First-principles data

## amorphous Si70N22H8 at 2.144 g/cm³
r2SCAN+rVV10 results
remark: a learned potential made the glass
vibrational entropy at 300 K: 1.96 k_B per atom
zero-point energy: 88.2 meV/atom

## amorphous Al–Hf–Si–O–N (21.9 at.% Al, 9.5 at.% Hf, 8.4 at.% Si, 43.4 at.% O and 16.9 at.% N)
r2SCAN+rVV10 results
remark: a learned potential made the glass
vibrational entropy at 300 K: 1.78 k_B per atom
zero-point energy: 89.1 meV/atom

## amorphous GeSb4Te7
r2SCAN+rVV10 results
remark: a learned potential made the glass
vibrational entropy at 300 K: 6.00 k_B per atom
zero-point energy: 17.5 meV/atom

## amorphous Nb₁₉.₉Ta₃.₉Zn₂.₄Te₃.₉O₆₉.₈
r2SCAN+rVV10 results
remark: a learned potential made the glass
vibrational entropy at 300 K: 2.45 k_B per atom
zero-point energy: 70.0 meV/atom

## amorphous Zr83Hf17 oxide
r2SCAN+rVV10 results
remark: a learned potential made the glass
vibrational entropy at 300 K: 2.27 k_B per atom
zero-point energy: 68.1 meV/atom

## amorphous Al42Hf36Y22 oxide
r2SCAN+rVV10 results
remark: a learned potential made the glass
vibrational entropy at 300 K: 2.15 k_B per atom
zero-point energy: 75.0 meV/atom

## amorphous AsTeSe (atomic ratio As:Te:Se = 30:59:11)
r2SCAN+rVV10 results
remark: a learned potential made the glass
vibrational entropy at 300 K: 5.71 k_B per atom
zero-point energy: 20.1 meV/atom

## amorphous Si₃₁.₆Al₂O₆₆.₃
r2SCAN+rVV10 results
remark: a learned potential made the glass; the cells have voids
vibrational entropy at 300 K: 1.67 k_B per atom
zero-point energy: 104 meV/atom

## amorphous In₁₃.₆Mg₉.₉Sn₇W₆.₃O₆₃.₂
r2SCAN+rVV10 results
remark: a learned potential made the glass
vibrational entropy at 300 K: 2.44 k_B per atom
zero-point energy: 68.1 meV/atom

## amorphous GeSiTe (atomic ratio Ge:Si:Te = 27:20:53)
r2SCAN+rVV10 results
remark: a learned potential made the glass
vibrational entropy at 300 K: 4.99 k_B per atom
zero-point energy: 28.0 meV/atom

## amorphous GaGeSe (atomic ratio Ga:Ge:Se = 19:38:43)
r2SCAN+rVV10 results
remark: a learned potential made the glass
vibrational entropy at 300 K: 4.57 k_B per atom
zero-point energy: 28.1 meV/atom

## amorphous Hf59Al41 oxide
r2SCAN+rVV10 results
remark: a learned potential made the glass
vibrational entropy at 300 K: 2.12 k_B per atom
zero-point energy: 76.2 meV/atom

## amorphous Zr₁₄La₇.₉Si₇.₂Y₆.₈O₆₄.₂
r2SCAN+rVV10 results
remark: a learned potential made the glass
vibrational entropy at 300 K: 2.38 k_B per atom
zero-point energy: 70.4 meV/atom

## amorphous Si–Al–O–N (28.4 at.% Si, 7.6 at.% Al, 55.7 at.% O and 8.3 at.% N)
r2SCAN+rVV10 results
remark: a learned potential made the glass; the cells have voids
vibrational entropy at 300 K: 1.59 k_B per atom
zero-point energy: 103 meV/atom

## amorphous Ge16Si11P6Se67
r2SCAN+rVV10 results
remark: a learned potential made the glass
vibrational entropy at 300 K: 4.52 k_B per atom
zero-point energy: 33.6 meV/atom

## amorphous NiW (atomic ratio Ni:W = 66:34)
r2SCAN results
remark: a learned potential made the glass; some cells are partly ordered
vibrational entropy at 300 K: 3.93 k_B per atom
zero-point energy: 33.4 meV/atom

## amorphous BC:H (45 at.% B, 37 at.% C and 18 at.% H, 2.397 g/cc)
r2SCAN+rVV10 results
remark: a learned potential made the glass; the glass is under strong stress
vibrational entropy at 300 K: 0.689 k_B per atom
zero-point energy: 168 meV/atom

## amorphous Si₂₀.₁B₁₁.₁P₃.₅O₆₅.₄
r2SCAN+rVV10 results
remark: a learned potential made the glass; the cells have voids
vibrational entropy at 300 K: 1.70 k_B per atom
zero-point energy: 112 meV/atom

## amorphous Si–B–O–N (32.5 at.% Si, 9.2 at.% B, 17.5 at.% O and 40.8 at.% N)
r2SCAN+rVV10 results
remark: a learned potential made the glass
vibrational entropy at 300 K: 1.23 k_B per atom
zero-point energy: 116 meV/atom

## amorphous InGeTe (atomic ratio In:Ge:Te = 14:11:75)
r2SCAN+rVV10 results
remark: a learned potential made the glass
vibrational entropy at 300 K: 5.92 k_B per atom
zero-point energy: 18.3 meV/atom

## amorphous GeTe (atomic ratio Ge:Te = 23:77)
r2SCAN+rVV10 results
remark: a learned potential made the glass
vibrational entropy at 300 K: 5.85 k_B per atom
zero-point energy: 19.2 meV/atom

## amorphous In₁₉.₄Ga₇.₅Sn₇.₁Zn₅.₆O₆₀.₃
r2SCAN+rVV10 results
remark: a learned potential made the glass
vibrational entropy at 300 K: 2.60 k_B per atom
zero-point energy: 63.3 meV/atom

## amorphous Sb36Te38Se26
r2SCAN+rVV10 results
remark: a learned potential made the glass
vibrational entropy at 300 K: 5.83 k_B per atom
zero-point energy: 18.6 meV/atom

## amorphous SiTeS (atomic ratio Si:Te:S = 5:50:45)
r2SCAN+rVV10 results
remark: a learned potential made the glass
vibrational entropy at 300 K: 4.93 k_B per atom
zero-point energy: 30.3 meV/atom